First-principles data

* chalcopyrite copper gallium ditelluride, point defect Ga$_{\mathrm{Te}}$, in the growth limit that most favours this defect: r2SCAN+rVV10 with HSE06 band edges charge-state -1 formation energy (E$_{F}$ at the VB maximum) 2.72 eV, charge-state -2 formation energy (E$_{F}$ at the VB maximum) 3.91 eV, charge-state -3 formation energy (E$_{F}$ at the VB maximum) 5.52 eV
* ThOSe (P4/nmm), O on Se's site, in the growth that favours it most: r2SCAN with HSE06 band edges charge-state 0 formation energy (E$_{F}$ at the VB maximum) 1.75 eV
* KBaYSi$_{2}$O$_{7}$ (No. 14), point defect Zr$_{\mathrm{Y}}$, in the growth limit that most favours this defect: r2SCAN with HSE06 band edges charge-state +1 formation energy (E$_{F}$ at the VB maximum) -4.16 eV, charge-state 0 formation energy (E$_{F}$ at the VB maximum) 1.50 eV, charge-state -1 formation energy (E$_{F}$ at the VB maximum) 7.95 eV
* Sr5SeS4 (C2/m), Cl on S's site, site 4i at 0.4 0 0.1, in the growth that favours it most: r2SCAN+rVV10 with HSE06 band edges (remark: further charges may be stable) charge-state +1 formation energy (E$_{F}$ at the VB maximum) -3.04 eV, charge-state 0 formation energy (E$_{F}$ at the VB maximum) 0.19 eV